DFT results

## ScRuCoIn in No. 216
DFT (r2SCAN) results
volume: 15.6 Å³ per atom

## Sr4GaAs4 in P42/nmc
r2SCAN+rVV10 results
bulk modulus: 47 GPa

## ScRh6Ga5 in No. 65
DFT (r2SCAN) results
electrons per atom (filled shells, Ga 4p): 2.1
band centre from the Fermi level (filled shells, Ga 4p): -4.61 eV

## Cu3GeO2(PO4)2 in P21/m
DFT (r2SCAN) results
volume: 11.3 Å³ per atom

## BaNiO2, (100) film, about 14 Å thick
DFT (r2SCAN) results
theoretical band gap: 0.16 eV

## Ni3OF5 in No. 31
r2SCAN+U results
energy above hull: 67 meV/atom
density: 4.80 g/cm³

## SrCa3Hf4O12 in Pm, Ce on Ca's site, site 1b at 0.98 0.5 0.91
r2SCAN with HSE06 band edges results
emission width at 300 K (electron capture at charge +2): 0.63 eV

## Ge3As2Se6 in R-3m, (01-111) surface, ending in Se over Ge3As2Se4
r2SCAN+rVV10 results
outer atoms move out from slab middle (Se): -0.23 Å

## KNaCd2Br6 in R3
r2SCAN+rVV10 results
electron effective mass: 0.36 electron masses

## GaNbF6 in No. 148
DFT (r2SCAN) results
bulk over shear modulus: 2.57
longitudinal sound speed: 2.02 km/s
transverse sound speed: 1.02 km/s
mean sound speed: 1.15 km/s
Debye temperature: 131 K
minimum lattice thermal conductivity: 0.34 W/(m K)

## NiPd3Si8 in No. 221
PET-OMat-S (machine-learned potential) results
shear modulus (Hill average): 11.11 GPa
Young's modulus (Hill average): 32.40 GPa
highest zone-centre vibration of the computed cell: 341.9 cm⁻¹
energy of mixing from NiSi2 and PdSi2 in the Fm-3m structure: 6.137 meV/atom
Poisson's ratio (Hill average): 0.458
longitudinal speed of sound in a polycrystal: 5.167 km/s

## Zr2Si(001) on AgGaTe2(101)
r2SCAN+rVV10 results
remark: this method failed a lab check: work of separation
work of separation: 2.48 J/m²

## Sc5Sn3 in No. 193
DFT (r2SCAN) results
mean interband ε2 from 800 to 2500 nm: 23

## MnPtTe4 in No. 12
r2SCAN+rVV10 results
elastic constant (C46): -2.0 GPa

## antifluorite magnesium germanide
DFT (r2SCAN) results
volume: 21.4 Å³ per atom

## HfTa in No. 227
HISS results
theoretical band gap: 0.00 eV